Computed values

At the HSE06+D3 level, Sr₂SeI₂ in P-3m1 (lattice fixed to that of Sr₂TeI₂) shows an average distance from each atom to its closest neighbor of 3.259 Å and a mean distance between the selenium site and the 6 closest atoms of 3.240 Å.

According to r2SCAN, a Sc₆AsS₅(0 1 0) slab in C2/m (d_slab = 5.5 Å) has an average distance from each atom to its closest neighbor of 2.541 Å, a slab thickness between the outermost nuclei of 3.802 Å and a shortest nearest-neighbor distance of 2.439 Å.

At the r2SCAN level, an Au₃Ag₂(1 1 0) slab in P4/m (d_slab = 9.0 Å) shows an average distance from each atom to its closest neighbor of 2.806 Å, a slab thickness between the outermost nuclei of 8.029 Å and a shortest nearest-neighbor distance of 2.768 Å.

According to r²SCAN+D3(BJ), NbTe₂Br₂ in P-1 (+4.5% (001) biaxial strain, out-of-plane dimension fixed) has an average distance from each atom to its closest neighbor of 2.780 Å, a shortest Br–neighbor distance in the first coordination shell of 2.867 Å and a maximum distance from Br to its first-shell neighbors of 2.897 Å.

According to r2SCAN, a ScZn₂(11-20) slab in P6/mmm (d_slab = 10.7 Å) has an average distance from each atom to its closest neighbor of 2.628 Å, a slab thickness between the outermost nuclei of 8.691 Å and a shortest nearest-neighbor distance of 2.446 Å.

According to r2SCAN, HfZrMo₂ in Fm-3m (lattice fixed to that of HfTaMo₂) has an average distance from each atom to its closest neighbor of 2.822 Å and a mean distance between the zirconium site and the 8 closest atoms of 2.822 Å.

According to r2SCAN, a KSrBi(10-10) slab in P6₃/mmc (d_slab = 10.2 Å) has an average distance from each atom to its closest neighbor of 3.337 Å, a slab thickness between the outermost nuclei of 8.590 Å and a shortest nearest-neighbor distance of 3.306 Å.

According to r2SCAN, a WIr₂Al(1 1 0) slab in P4/mmm (d_slab = 4.0 Å) has an average distance from each atom to its closest neighbor of 2.582 Å, a slab thickness between the outermost nuclei of 2.265 Å and a shortest nearest-neighbor distance of 2.581 Å.

According to PBEsol, a (100) film of La2AgSn2 (about 8 Å thick (on the ordered crystal's own axes), with Ce for the outermost La) has an average distance from each atom to its closest neighbor of 3.036 Å, a distance between the outermost atomic planes of 6.314 Å and a distance from a substituted site to the nearest host atom in the film of 3.184 Å.

According to r2SCAN, the (100) surface of Ti3Pt2NiGe3 in Imm2 (8.2 Å film) has an average distance from each atom to its closest neighbor of 2.432 Å, a slab thickness between the outermost nuclei of 6.286 Å and a shortest nearest-neighbor distance of 2.347 Å.

At the r2SCAN level, SrPdO₃ in C2/m (lattice fixed to that of BaPdO₃) shows an average distance from each atom to its closest neighbor of 2.157 Å and a mean distance between the strontium site and the 9 closest atoms of 2.861 Å.

At the PBEsol level, the (010) surface of La2ScInO6 in P21/c (5.7 Å film) shows an average distance from each atom to its closest neighbor of 2.085 Å, a slab thickness between the outermost nuclei of 4.720 Å and a shortest nearest-neighbor distance of 1.949 Å.